Simulation summary

ordered BaSr1.5Ca0.5MgSi2O8 in P3m1, No. 156
functional: r2SCAN
calculated energy gap: 5.74 eV

rock-salt indium(III) nitride in Fm-3m, No. 225, at 300 K
functional: r2SCAN
frequency ω at which the normalized cumulative κL of 100 nm grains reaches 50%: 125 1/cm
frequency ω at which the normalized cumulative κL of 100 nm grains reaches 90%: 335 1/cm

Sr2PCl in R-3m, No. 166
functional: HSE06
calculated energy gap: 2.16 eV

Ag5Sr6 in Immm, No. 71
functional: r2SCAN
reflectivity (450 nm): 43 %
reflectivity (550 nm): 44 %
reflectivity (633 nm): 53 %
reflectivity (650 nm): 54 %

Sr2CoO6H6 in P2_1/c, No. 14
functional: r2SCAN+U and HSE06
optical dielectric constant: 2.89
ε_ion: 8.84
index of refraction: 1.70
refractive index anisotropy (Δn): 0.007
reflectivity below the band gap: 0.067
electronic polarisability: 13.2 Å³ per formula unit

NpI3 in Cmcm
functional: r2SCAN+rVV10
ρ_calc: 6.79 g/cm³
decomposition energy (negative if stable): -285 meV atom⁻¹
atomisation energy per atom: 3.74 eV/atom
lab value: density 6.82 g/cm³ (orthorhombic)

Sr5LaMg2Ag4 in I4/mmm
functional: PBEsol
bulk modulus K: 30 GPa

Rh4Mn12N in P2/m, No. 10
functional: r2SCAN
formation energy: -0.37 eV/atom

SnOF2 in Pca2_1, No. 29
functional: r2SCAN+rVV10 and r2SCAN
Frohlich constant for electrons: 3.01
stabilisation energy of the electron polaron: 135 meV
polaron effective mass m*p (electron): 0.83 m_e
Fröhlich α (holes): 13.2
effective longitudinal optical phonon frequency: 43 meV

In4N2PSb in P3m1, No. 156, -1% biaxial strain in the (0001) plane
functional: HSEsol
average of the two in-plane principal stresses (tension taken as positive): -1.487 GPa

EuHBr in P4/nmm
functional: r2SCAN
cell volume per atom: 20.8 A^3/atom

SnNi5Pr in P6_3/mmc, No. 194
functional: r2SCAN
total moment (4f moments not included): 0.00 μB per formula unit

germanium monoselenide (GeSe) in R-3m, No. 166, isolated sheet, 2 layers
functional: rVV10
electron effective mass: 0.14 m_e

VPbCsSe4 in Pnma, No. 62
functional: r2SCAN+rVV10
net spin moment: 0.00 μ_B/atom

ordered Cd0.125Zn0.875S0.5Se0.5 in P3m1, No. 156
functional: PBEsol
remark: doubtful
average electronic part of the relative permittivity: 6.872
directionally averaged lattice thermal conductivity κL at 300 K: 6.053 W/mK
lattice thermal conductivity κ⊥ (normal to c) at 300 K: 6.765 W/mK
c-axis lattice thermal conductivity at 300 K: 4.627 W/mK
isotropic average of the lattice thermal conductivity tensor at 300 K in the absence of isotopic disorder: 6.252 W/mK
polarization-averaged long-wavelength refractive index: 2.621

C15 TiCo2 in Fd-3m, Cd substituting for Co, 1 in 16
functional: HSE06
remark: doubtful
total magnetization of the cell: 13.26 Bohr magnetons
largest local magnetic moment (spin contribution): 1.729 Bohr magnetons